DFT results

Ag2MgSiSe4 (I-42m) was studied in HSE06, where its calculated direct band gap equals 1.86 eV and its calculated energy gap including spin-orbit interaction equals 1.81 eV.

Within HSE06, hexagonal terbium indate (P63cm, no. 185) (remark: 4f levels left out) is found to have a calculated direct band gap of 3.77 eV.

ZrAlCN (P3m1, no. 156) was studied in HSE06, where its calculated direct band gap equals 2.79 eV and its calculated energy gap including spin-orbit interaction equals 1.51 eV.

cubic trimagnesium diphosphide was studied in HSE06, where its calculated direct band gap equals 2.24 eV and its calculated energy gap including spin-orbit interaction equals 2.22 eV. In the lab, Mg3P2 (Ia-3) shows a band gap of 1.6 eV (approximate value).

dilithium sulfide (P42/mnm, no. 136) was studied in HSE06, where its calculated direct band gap equals 3.70 eV.

Within HSE06, Ca3Cu3(AsO4)4 (P21/c, no. 14) is found to have a calculated direct band gap of 4.09 eV.

Ag2PtO3 (Cm, no. 8) was studied in r2SCANh, where its calculated direct band gap equals 1.88 eV, its ρ_calc equals 9.40 g cm⁻³ and its E_compound − E_competing phases equals 21 meV atom⁻¹.

Within HSE06, FrRb2Sb (Fm-3m, no. 225) is found to have a calculated direct band gap of 1.32 eV, a calculated energy gap including spin-orbit interaction of 1.04 eV and a calculated direct gap Eg,dir with spin-orbit coupling included of 1.12 eV.